Computed values

Cs2TiCl6 (cesium hexachlorotitanate) [P-3m1] / r²SCAN / static dielectric constant 7
BeZn2SSe2 [Imm2] / GGA-PBEsol / static dielectric constant 9
Cs2BrClF4 [P2/m] / GGA-PBEsol / static dielectric constant 6
ZnTiN2 (zinc titanium nitride) [P3m1] / r²SCAN / static dielectric constant 201
ScZn2SbO6 [R3], +1.2% uniaxial strain along [0001] / r²SCAN / static dielectric constant 19
Sc2AlGaW2O12 [P-3] / GGA-PBEsol / static dielectric constant 31
AcCuOTe [P4/nmm] / r²SCAN / static dielectric constant 17
SrO2 [Cmcm], +2.25% uniaxial strain along [001], other dimensions held / r²SCAN+D3(BJ) / static dielectric constant 7
ScGa5N6 [Cm] / r²SCAN / static dielectric constant 11
Ti5O9(SO4) [P-1] / HSE / static dielectric constant 29
Ba2CaB6O12 [R-3] / r²SCAN / static dielectric constant 7
BeAl2O4 (beryllium aluminate) [Pnma] / B3LYP / static dielectric constant 9 [measured: static permittivity 8.93 (chrysoberyl)]
YScO3 (yttrium scandate) [P6_3cm] / r²SCAN / static dielectric constant 15 [measured: YScO3 (amorphous): static permittivity 17 (film)]
MgCdZn2S4 [P-42m] / r²SCAN+D3(BJ) / static dielectric constant 8
Na2ZnBr2I2 [P1] / r²SCAN / static dielectric constant 5
Ga2BP3 [Cmc2_1], +1.5% uniaxial strain parallel to [010] / GGA-PBEsol (remark: doubtful) / static dielectric constant 12